Simulation summary

Q: What does r2SCAN+U give for manganese orthostannate (Pbam, No. 55)?
A: The Mn spin moment magnitude (with SOC) is 4.19 μ_B.

Q: What does DFT-HSE06 give for Si vacancy in CaZrSi2O7 (C2) (remark: further charges may be stable)?
A: The trap level E_t − E_v (2−/4−) is 3.40 eV and the trap depth E_c − E_t (2−/4−) is 3.19 eV.

Task: estimate the DFT-r2SCAN result for the (2 1 1) surface of Nb3Bi (Pm-3n, No. 223) (top layer Nb, then NbBi).
Answer: isotropic surface stress f (tensile positive) 1.7 N/m

Q: What does DFT-r2SCAN give for KZn4SbO7 (P63mc, No. 186) (at 300 K)?
A: The third- to second-order force ratio F_3/F_2 in percent at classical thermal displacements is 18, the four-phonon scattering as a percentage of all scattering of heat-carrying phonons is 19 and the wave-like tunneling share of κ_L in percent is 8.

Q: What does DFT-r2SCAN give for the (O_{i} + Si_{N}) complex in β-silicon nitride (remark: Si_N–O_i can rearrange into a lower defect; the host may rearrange around O_i(-2))?
A: The E_bind for (Si_{N}–O_{i})⁻ formed from Si_{N}⁺ + O_{i}²⁻ (positive if bound) is 3.23 eV and the E_bind for (Si_{N}–O_{i})³⁻ formed from Si_{N}⁻ + O_{i}²⁻ (positive if bound) is -0.06 eV.

Task: estimate the r2SCAN+rVV10 result for tin-119 Mössbauer spectra of In2Sn2S3 (C2/c, No. 15).
Answer: isomeric shift of Sn referred to CaSnO3 or SnO2 3.28 mm/s, quadrupole splitting ΔE_Q of Sn -1.24 mm/s, electric field gradient V_zz at Sn 13.3 ×10²¹ V/m² and quadrupole asymmetry parameter for tin 0.90

Q: What does DFT-r2SCAN give for 2H-SiGe (-1.2% biaxial strain in the (0001) plane)?
A: The average volume per atom is 21 Å3/atom.

Task: estimate the r2SCAN with HSE06 band edges result for the S_{N} defect in aluminum nitride (P42/mnm, No. 136) (in the growth that favours it most) (remark: further charges may be stable).
Answer: formation energy with the Fermi level at midgap 1.15 eV

Task: estimate the r2SCAN+rVV10 result for amorphous boron-hydrogen (59 at.% B and 41 at.% H, 1.820 g/cm3) (remark: a learned potential made the glass; the glass is under strong stress).
Answer: Born effective charge averaged over B atoms 0.14 e and Born effective charge averaged over H atoms -0.20 e

Task: estimate the DFT-r2SCAN result for Zr5CN4 (I4/m).
Answer: shear modulus μ 165 GPa, elastic modulus (E) 408 GPa, Poisson's ratio 0.23, volumetric mass density 7.10 g/cm³, hydrostatic bulk modulus 256 GPa and universal anisotropy factor A_U 0.16

Task: estimate the r2SCAN+rVV10 result for monoclinic MoO2 (10-1) deposited on rhombohedral LiCoO2 (0001) (remark: this method failed a lab check: work of separation).
Answer: work of separation 1.11 J m-2

Task: estimate the DFT-r2SCAN result for ScAuSb2 (P4/nmm, No. 129).
Answer: E_form -0.5 eV per atom

Q: What does r2SCAN+rVV10 give for Cs3RbBr4 (Cmmm, No. 65)?
A: The average volume per atom is 45 Å3/atom.

Task: estimate the DFT-r2SCAN result for orthorhombic silver niobate (Pbcm, No. 57).
Answer: electric field gradient V_zz at Nb 3.56 ×10²¹ V/m², quadrupole asymmetry parameter for niobium 0.93, magnitude of C_Q(Nb) 27.6 MHz and max. NQR freq. (Nb) 4.25 MHz

Q: What does r2SCAN + spin-orbit coupling give for La2CoRh4P3 (P-4m2, No. 115)?
A: The Co orbital magnetic moment (spin quantization axis along c) is 0.068 μ_B and the orbital contribution to the Co magnetic moment with spins oriented along the a axis is 0.076 μ_B.

Q: What does DFT-r2SCAN give for V4Fe (C2/m, No. 12)?
A: The ε_2 at 3 eV excluding the intraband (Drude) term is 25 and the ε_2 at 5 eV excluding the intraband (Drude) term is 9.1.

Task: estimate the DFT-r2SCAN result for RbSb(AsO4)2 (P-3, No. 147).
Answer: pressure coefficient of the band gap dE_g/dP -4.7 meV/GPa, calculated band gap volume deformation potential 0.11 eV, calculated hydrostatic deformation potential of the lowest direct gap (dE/d ln V) -0.40 eV and hydrostatic bulk modulus 23.3 GPa

Q: What does r2SCAN with HSE06 band edges give for the H_{i} defect in AlSiP3 (Pnma, No. 62) (in the growth that favours it most)?
A: The formation energy at the VBM for charge state +1 is 0.97 eV and the formation energy at the VBM for charge state -1 is 2.42 eV.

Q: What does DFT-HSE06 give for SrEuAsBr (R3m)?
A: The calculated E_g^dir is 1.46 eV.

Q: What does PBEsol+SOC give for PoSe3 (Im-3m, No. 229) (+0.75% biaxial strain in the (001) plane)?
A: The density of states within about 0.2 eV of the Fermi energy is 0.545 states/eV per atom and the average band velocity magnitude at E_F is 10.86 10⁵ m/s.

Q: What does r2SCAN+rVV10 with HSE06 band edges give for the Mn_{Al} defect in aluminum selenide (Cc, No. 9) (site 4a at 0.03 0.25 0.5)?
A: The trap depth E_c − E_t (0/−) is 2.13 eV.

Task: estimate the DFT-PBEsol result for Ta4Nb4Mo (I4/mmm, No. 139) (remark: without LO-TO splitting).
Answer: highest phonon wavenumber at q = 0 (without LO–TO splitting) 203 cm-1

Task: estimate the r2SCAN + spin-orbit coupling result for free holes in Ag2InBS4 (I-4, No. 82).
Answer: maximum PF/τ at 300 K with a Seebeck coefficient of at least 100 μV/K in magnitude 16 ×10¹⁰ W/(m K² s)

Task: estimate the DFT-HSE06 result for O vacancy in As2O5 (P212121) (site 4a at 0.1 0.32 0.54).
Answer: trap level E_t − E_v (2+/+) 2.62 eV, trap depth E_c − E_t (2+/+) 1.15 eV, trap level E_t − E_v (+/0) 2.71 eV, trap depth E_c − E_t (+/0) 1.06 eV, trap level E_t − E_v (0/−) 3.24 eV and trap depth E_c − E_t (0/−) 0.52 eV

Q: What does DFT-r2SCAN give for HfCu2Zn3 (P6/mmm, No. 191)?
A: The ε_2 at 3 eV excluding the intraband (Drude) term is 11 and the ε_2 at 5 eV excluding the intraband (Drude) term is 11.

Q: What does DFT-r2SCAN give for Ti2RhZn (Fm-3m, No. 225)?
A: The density of states within about 0.2 eV of the Fermi energy is 1.013 states/eV per atom and the average band velocity magnitude at E_F is 2.544 10⁵ m/s.

Task: estimate the DFT-r2SCAN result for K5H4I (Immm, No. 71) (remark: without LO-TO splitting).
Answer: highest phonon wavenumber at q = 0 (without LO–TO splitting) 706 cm-1

Task: estimate the DFT-r2SCAN result for SrYAu (P4/nmm, No. 129).
Answer: 450 nm reflectance 39 %, 550 nm reflectance 51 %, 633 nm reflectance 55 % and 650 nm reflectance 54 %

Task: estimate the DFT-r2SCAN result for Fe2Al9 (P21/c, No. 14).
Answer: mean vibrational wavenumber of the Fe sublattice 246 cm-1 and mean vibrational wavenumber of the Al sublattice 247 cm-1

Task: estimate the DFT-r2SCAN result for SrPd2ZnAl (I-4m2, No. 119).
Answer: ε_2 at 0.5 eV excluding the intraband (Drude) term 57, ε_2 at 0.75 eV excluding the intraband (Drude) term 36, ε_2 at 1 eV excluding the intraband (Drude) term 31, ε_2 at 1.25 eV excluding the intraband (Drude) term 30, ε_2 at 1.5 eV excluding the intraband (Drude) term 21 and ε_2 at 2 eV excluding the intraband (Drude) term 9.0

Q: What does DFT-r2SCAN give for Cs2Mg2CuAgSe4 (C2/m, No. 12) (remark: doubtful: the cell and its end members may not have kept one structure)?
A: The mixing enthalpy with respect to Cmme CsMgCuSe2 and Cmme CsMgAgSe2 is -1.216 meV per atom.

Q: What does DFT-HSE06 give for iron tetranitride (P-1, No. 2) (-1% biaxial strain in the (001) plane)?
A: The maximum atom-resolved spin moment is 0.001 μ_B.